Computed values

| compound | space group | system | theory | remark | result |
|---|---|---|---|---|---|
| Nb4AsP3 | Cm | Ge substituting for As (site 2 of 2), 1 in 4 | vdW-DF3-opt1 | - | density of states N(E) averaged over approximately EF ± 0.4 eV 0.397 states/eV per atom |
| La3YGa4 | P4/mmm, #123 | neutral Ga-on-La antisite (8-fold site), 32 atoms/cell | LDA | - | density of states N(E) averaged over approximately EF ± 0.4 eV 0.678 states/eV per atom |
| Zr2PtSiGe | I4/m, #87 | - | HSEsol | - | density of states N(E) averaged over approximately EF ± 0.4 eV 0.336 states/eV per atom |
| PuAl3 | Pm-3m | +3% biaxial strain in the (001) plane | LDA | - | density of states N(E) averaged over approximately EF ± 0.4 eV 1.132 states/eV per atom; total energy per atom referenced to zero strain 18.21 meV atom⁻¹; avg. in-plane stress (+ = tension) 4.922 GPa |
| YPd2Bi | P4/mmm, #123 | P4/mmm ordering, 67% unlike pairs | TPSS | doubtful | density of states N(E) averaged over approximately EF ± 0.4 eV 0.512 states/eV per atom |
| WTiSn2Se8 | C2/m, #12 | - | WC | - | density of states N(E) averaged over approximately EF ± 0.4 eV 0.510 states/eV per atom |
| LuFe4B | P6/mmm, #191 | - | r2SCAN-L | - | density of states N(E) averaged over approximately EF ± 0.4 eV 0.623 states/eV per atom; spin polarization around the Fermi energy -27.48 %; largest local magnetic moment (spin contribution) 2.446 μB |
| MgTi2O4 | Cmcm | +3% biaxial strain in the (001) plane, other dimensions held | r²SCAN | - | density of states N(E) averaged over approximately EF ± 0.4 eV 0.470 states/eV per atom; total energy per atom referenced to zero strain 24.91 meV atom⁻¹; avg. in-plane stress (+ = tension) 13.14 GPa |
| Pd13Te3 | Fd-3m, #227 | Cd atom occupying a Pd lattice site (next to 10 Pd and 4 Te), 1-in-26 replacement | MN15-L | - | density of states N(E) averaged over approximately EF ± 0.4 eV 0.510 states/eV per atom |
| Ir4MgZnAl2 | I4/mmm | - | WC | - | density of states N(E) averaged over approximately EF ± 0.4 eV 0.382 states/eV per atom |
| MgZrPdAg | F-43m, #216 | neutral Mg-on-Zr antisite, 32 atoms/cell | r²SCAN | - | density of states N(E) averaged over approximately EF ± 0.4 eV 0.599 states/eV per atom |
| hexagonal VB2 | - | - | r²SCAN | - | density of states N(E) averaged over approximately EF ± 0.4 eV 0.372 states/eV per atom; direction-averaged ωp 6.154 eV; in-plane Drude plasma frequency 5.792 eV; Drude ħω_p (c-axis component) 6.819 eV; ⟨ρλ⟩ (orientational average) 7.231 10⁻¹⁶ Ω m²; resistivity–mean free path product in the basal plane 7.932 10⁻¹⁶ Ω m² |
| MgAg2TeSe4 | Imma, #74 | Imma ordering, 62% unlike pairs | HSE06 | - | density of states N(E) averaged over approximately EF ± 0.4 eV 0.300 states/eV per atom |
| Nb3Mo3AgAl | R3, #146 | neutral Nb-on-Ag antisite, 32 atoms/cell | r2SCAN+SOC | - | density of states N(E) averaged over approximately EF ± 0.4 eV 0.948 states/eV per atom |
| Ta2Pd9Ga | P4/mmm, #123 | - | SOGGA | - | density of states N(E) averaged over approximately EF ± 0.4 eV 0.705 states/eV per atom |
| Au4In3Sb3 | P3m1 | - | vdW-DF-cx | - | density of states N(E) averaged over approximately EF ± 0.4 eV 0.401 states/eV per atom |